DFT results

At the DFT-r2SCAN level, TaFeCa₂O₆ (R3) (element: Fe) shows a span of ⁵⁷Fe chemical isomer shifts among the iron sites of 0.00 mm/s and an iron-57 quadrupolar splitting (QS) of 0.21 mm/s.

According to r²SCAN+U, Ni7In2Si8O26 (P-1) (remark: the magnetic order is undecided) has a maximum local magnetic moment of 1.72 Bohr magnetons and a saturation magnetisation μ_0M_s of 0.37 T.

At the r²SCAN+rVV10 level, LiSCN (Pnma) shows a magnetization M of 0.00 μB per atom.

At the r²SCAN+D4 level, BiSF (R3̄m) shows a calculated min. direct gap of 1.50 eV.

According to PBE0@PBE, WCdBa₂O₆ (Fm3̄m) (on the lattice of Ba2MgWO6) has a calculated E_g (direct) of 5.677 eV.

At the DFT-r2SCAN level, NbWCSi (P3m1) shows a wavenumber of the lowest-lying optical phonon at the Brillouin zone centre (negative if imaginary) of 157.3 cm^-1.

At the DFT-HSE06 level, InZnYTe₃ (Cmcm) shows a calculated min. direct gap of 1.57 eV.

At the DFT-r2SCAN level, Ti₂LaCa₂N₅ (I4/mmm) shows a calculated density of 4.41 g cm⁻³ and a cohesive energy of 5.75 eV atom⁻¹.